First-principles data

DFT (r2SCAN) predicts that Mg4In2Sn3 (P-1) has an imaginary part of the dielectric constant due to interband transitions at 3 eV of 8.7 and an imaginary part of the dielectric constant due to interband transitions at 5 eV of 1.7. DFT (r2SCAN) predicts that Nb6WIr (Amm2) has an imaginary part of the dielectric constant due to interband transitions at 0.5 eV of 108, an imaginary part of the dielectric constant due to interband transitions at 0.75 eV of 83, an imaginary part of the dielectric constant due to interband transitions at 1 eV of 70, an imaginary part of the dielectric constant due to interband transitions at 1.25 eV of 52, an imaginary part of the dielectric constant due to interband transitions at 1.5 eV of 40 and an imaginary part of the dielectric constant due to interband transitions at 2 eV of 28. DFT (r2SCAN) predicts that ScCuGa5 (P4/mmm) has an imaginary part of the dielectric constant due to interband transitions at 0.5 eV of 76, an imaginary part of the dielectric constant due to interband transitions at 0.75 eV of 57, an imaginary part of the dielectric constant due to interband transitions at 1 eV of 45, an imaginary part of the dielectric constant due to interband transitions at 1.25 eV of 30, an imaginary part of the dielectric constant due to interband transitions at 1.5 eV of 31 and an imaginary part of the dielectric constant due to interband transitions at 2 eV of 31. DFT (r2SCAN) gives Ba3Pd4As4 (C2/m) an imaginary part of the dielectric constant due to interband transitions at 3 eV of 7.8 and an imaginary part of the dielectric constant due to interband transitions at 5 eV of 7.2. DFT (r2SCAN) gives Cr2IrB2 (Immm) an imaginary part of the dielectric constant due to interband transitions at 3 eV of 19 and an imaginary part of the dielectric constant due to interband transitions at 5 eV of 9.5. DFT (r2SCAN) gives Mg3Rh2PtIn3 (P-62m) an imaginary part of the dielectric constant due to interband transitions at 0.5 eV of 90, an imaginary part of the dielectric constant due to interband transitions at 0.75 eV of 48, an imaginary part of the dielectric constant due to interband transitions at 1 eV of 43, an imaginary part of the dielectric constant due to interband transitions at 1.25 eV of 22, an imaginary part of the dielectric constant due to interband transitions at 1.5 eV of 14 and an imaginary part of the dielectric constant due to interband transitions at 2 eV of 12. DFT (r2SCAN) gives Mg3Zn2Ga4 (C2/m) an imaginary part of the dielectric constant due to interband transitions at 3 eV of 16 and an imaginary part of the dielectric constant due to interband transitions at 5 eV of 3.0. DFT (r2SCAN) predicts that Hf4PtGa3 (Pmm2) has an imaginary part of the dielectric constant due to interband transitions at 0.5 eV of 58, an imaginary part of the dielectric constant due to interband transitions at 0.75 eV of 47, an imaginary part of the dielectric constant due to interband transitions at 1 eV of 53, an imaginary part of the dielectric constant due to interband transitions at 1.25 eV of 34, an imaginary part of the dielectric constant due to interband transitions at 1.5 eV of 22 and an imaginary part of the dielectric constant due to interband transitions at 2 eV of 17. DFT (r2SCAN) gives LuNbOs2 (P4/mmm) an imaginary part of the dielectric constant due to interband transitions at 0.5 eV of 19, an imaginary part of the dielectric constant due to interband transitions at 0.75 eV of 18, an imaginary part of the dielectric constant due to interband transitions at 1 eV of 18, an imaginary part of the dielectric constant due to interband transitions at 1.25 eV of 17, an imaginary part of the dielectric constant due to interband transitions at 1.5 eV of 17 and an imaginary part of the dielectric constant due to interband transitions at 2 eV of 31. DFT (r2SCAN) predicts that CaGa2Al (Cmcm) has an imaginary part of the dielectric constant due to interband transitions at 3 eV of 19 and an imaginary part of the dielectric constant due to interband transitions at 5 eV of 4.5. DFT (r2SCAN) predicts that Ca2PtZn5 (Cmcm) has an imaginary part of the dielectric constant due to interband transitions at 0.5 eV of 99, an imaginary part of the dielectric constant due to interband transitions at 0.75 eV of 64, an imaginary part of the dielectric constant due to interband transitions at 1 eV of 59, an imaginary part of the dielectric constant due to interband transitions at 1.25 eV of 40, an imaginary part of the dielectric constant due to interband transitions at 1.5 eV of 25 and an imaginary part of the dielectric constant due to interband transitions at 2 eV of 15. r²SCAN+rVV10 predicts that Ba2SbAs (Cm) has an imaginary part of the dielectric constant due to interband transitions at 0.5 eV of 1.0, an imaginary part of the dielectric constant due to interband transitions at 0.75 eV of 1.6, an imaginary part of the dielectric constant due to interband transitions at 1 eV of 4.7, an imaginary part of the dielectric constant due to interband transitions at 1.25 eV of 5.2, an imaginary part of the dielectric constant due to interband transitions at 1.5 eV of 5.8 and an imaginary part of the dielectric constant due to interband transitions at 2 eV of 5.9. DFT (r2SCAN) gives Ca3Pd3Ag (Cmcm) an imaginary part of the dielectric constant due to interband transitions at 3 eV of 6.4 and an imaginary part of the dielectric constant due to interband transitions at 5 eV of 4.5. DFT (r2SCAN) gives VRu4Ga3 (I4/mmm) an imaginary part of the dielectric constant due to interband transitions at 0.5 eV of 18, an imaginary part of the dielectric constant due to interband transitions at 0.75 eV of 17, an imaginary part of the dielectric constant due to interband transitions at 1 eV of 18, an imaginary part of the dielectric constant due to interband transitions at 1.25 eV of 20, an imaginary part of the dielectric constant due to interband transitions at 1.5 eV of 30 and an imaginary part of the dielectric constant due to interband transitions at 2 eV of 30. DFT (r2SCAN) predicts that TiCuSi (Pnma) has an imaginary part of the dielectric constant due to interband transitions at 0.5 eV of 53, an imaginary part of the dielectric constant due to interband transitions at 0.75 eV of 29, an imaginary part of the dielectric constant due to interband transitions at 1 eV of 25, an imaginary part of the dielectric constant due to interband transitions at 1.25 eV of 27, an imaginary part of the dielectric constant due to interband transitions at 1.5 eV of 26 and an imaginary part of the dielectric constant due to interband transitions at 2 eV of 18. DFT (r2SCAN) predicts that Cu8Zn2Si (C2/m) has an imaginary part of the dielectric constant due to interband transitions at 0.5 eV of 93, an imaginary part of the dielectric constant due to interband transitions at 0.75 eV of 59, an imaginary part of the dielectric constant due to interband transitions at 1 eV of 30, an imaginary part of the dielectric constant due to interband transitions at 1.25 eV of 14, an imaginary part of the dielectric constant due to interband transitions at 1.5 eV of 7.5 and an imaginary part of the dielectric constant due to interband transitions at 2 eV of 5.1. DFT (r2SCAN) predicts that TaPd8Zn2 (C2/m) has an imaginary part of the dielectric constant due to interband transitions at 0.5 eV of 82, an imaginary part of the dielectric constant due to interband transitions at 0.75 eV of 48, an imaginary part of the dielectric constant due to interband transitions at 1 eV of 43, an imaginary part of the dielectric constant due to interband transitions at 1.25 eV of 37, an imaginary part of the dielectric constant due to interband transitions at 1.5 eV of 31 and an imaginary part of the dielectric constant due to interband transitions at 2 eV of 29. DFT (r2SCAN) predicts that La6Mg2FeCo (R3m) has an imaginary part of the dielectric constant due to interband transitions at 3 eV of 13 and an imaginary part of the dielectric constant due to interband transitions at 5 eV of 4.5. DFT (r2SCAN) predicts that CaIrPtGa2 (P4/nmm) has an imaginary part of the dielectric constant due to interband transitions at 0.5 eV of 61, an imaginary part of the dielectric constant due to interband transitions at 0.75 eV of 46, an imaginary part of the dielectric constant due to interband transitions at 1 eV of 25, an imaginary part of the dielectric constant due to interband transitions at 1.25 eV of 25, an imaginary part of the dielectric constant due to interband transitions at 1.5 eV of 25 and an imaginary part of the dielectric constant due to interband transitions at 2 eV of 21. DFT (r2SCAN) predicts that Mg2Pt5B (I4mm) has an imaginary part of the dielectric constant due to interband transitions at 0.5 eV of 60, an imaginary part of the dielectric constant due to interband transitions at 0.75 eV of 23, an imaginary part of the dielectric constant due to interband transitions at 1 eV of 37, an imaginary part of the dielectric constant due to interband transitions at 1.25 eV of 38, an imaginary part of the dielectric constant due to interband transitions at 1.5 eV of 27 and an imaginary part of the dielectric constant due to interband transitions at 2 eV of 24. DFT (r2SCAN) predicts that Zr12TiZn3 (P4/mmm) has an imaginary part of the dielectric constant due to interband transitions at 3 eV of 14 and an imaginary part of the dielectric constant due to interband transitions at 5 eV of 6.7. DFT (r2SCAN) gives Au4Sn3Bi (Cmmm) an imaginary part of the dielectric constant due to interband transitions at 3 eV of 5.2 and an imaginary part of the dielectric constant due to interband transitions at 5 eV of 3.0. DFT (r2SCAN) gives CaMg2PtAl3Ge2 (Amm2) an imaginary part of the dielectric constant due to interband transitions at 3 eV of 21 and an imaginary part of the dielectric constant due to interband transitions at 5 eV of 8.0. DFT (r2SCAN) predicts that V3Cr2Ga (P4/mmm) has an imaginary part of the dielectric constant due to interband transitions at 0.5 eV of 45, an imaginary part of the dielectric constant due to interband transitions at 0.75 eV of 29, an imaginary part of the dielectric constant due to interband transitions at 1 eV of 26, an imaginary part of the dielectric constant due to interband transitions at 1.25 eV of 26, an imaginary part of the dielectric constant due to interband transitions at 1.5 eV of 34 and an imaginary part of the dielectric constant due to interband transitions at 2 eV of 24.